First-principles data

crystal & space group & theory & result \\
\hline
BiSSbTe$_2$ & Cm & PBE+D3(BJ) & unit cell volume (Z = 4) 604.7 Å³ \\
Sn3PtNi12 & P4/mmm & DFT-PBEsol & volume of the conventional unit cell 195.6 Å³; number of atoms in the cell 16 \\
MgIn2O4 & P4122 & DFT (r2SCAN) & unit-cell volume 349.4 Å³; number of formula units Z 4 \\
BBaNaO$_3$ & C2/m & rev-vdW-DF2 & unit cell volume (24 atoms) 323.5 Å³ \\
Se$_6$Sn$_5$ & C2/m & r²SCAN+rVV10 & volume of the conventional unit cell 594.9 Å³; number of atoms in the cell 22 \\
B$_2$Ga$_3$Ir$_5$ & P4/mbm & DFT (r2SCAN) & unit cell volume (20 atoms) 256.4 Å³ \\
O$_2$PbSr & P4mm & r²SCAN+rVV10 & cell volume 69.87 Å³; number of formula units Z 1 \\
H16As3PF4 & Cm & PBE+D3(BJ) & cell volume V 1189 Å³; number of formula units Z 2 \\
CaF$_4$Pb & I4$_1$/amd & PET-MAD-S 1.6 (machine-learned potential) & cell volume 370.2 Å³; number of atoms in the cell 24; volume per atom 15.42 Å³ \\
AlO$_6$Sr$_2$Zr & Fm$\bar{3}$m & rMS-RPBEl & unit cell volume (40 atoms) 514.4 Å³ \\
Ca2NiAu & P-1 & DFT (r2SCAN) & unit cell volume 188.9 Å³; number of formula units Z 2 \\
Cd$_5$Cs$_4$Cu$_2$Se$_8$ & P$\bar{4}$2m & r²SCAN+rVV10 & cell volume V 548.3 Å³; number of atoms in the cell 19 \\
CdO$_4$Sn$_3$ & Pmm2 & PBE+D3(BJ) & unit cell volume 137.0 Å³; number of formula units Z 1 \\
Cs$_2$GeI$_6$Pb & Pmc2$_1$ & SevenNet-0 (machine-learned potential) & unit cell volume 928.9 Å³; number of formula units Z 2 \\
KSrH3 & R3c & DFT (r2SCAN) & volume of the unit cell (hexagonal axes, 30 atoms) 628.2 Å³ \\
V3AgCu & I4mm & DFT (LDA) & cell volume 130.0 Å³; number of formula units Z 2 \\
DyCo3B2 & P6/mmm & DFT (r2SCAN) & unit cell volume (6 atoms) 63.90 Å³ \\
CdHg$_4$SSe$_4$ & Imm2 & PET-OMat-S (machine-learned potential) & volume of the unit cell 597.1 Å³; number of formula units Z 2 \\
Fe$_5$NiPd$_3$Pt & P4mm & DFT-PBEsol & conventional cell volume (10 atoms) 127.7 Å³ \\
rock-salt IRb & - & DFT-PBEsol & unit-cell volume 374.9 Å³; number of atoms in the cell 8; volume per atom 46.86 Å³ \\
Cs5P5Se12 & P-4 & revPBE & volume of the conventional unit cell 1770 Å³; number of atoms in the cell 44 \\
BaPb2GaO4F & I4/mcm & hybrid DFT (HSE06) & unit cell volume 563.1 Å³; number of atoms in the cell 36; volume per atom 15.64 Å³ \\
Au$_2$Mg$_3$Zn$_2$ & Cmmm & PET-MAD-S 1.6 (machine-learned potential) & unit cell volume (14 atoms) 239.4 Å³; volume per atom 17.10 Å³ \\
MgSiZn & F$\bar{4}$3m & hybrid DFT (HSE06) & conventional cell volume 226.8 Å³; number of formula units Z 4; volume per atom 18.90 Å³ \\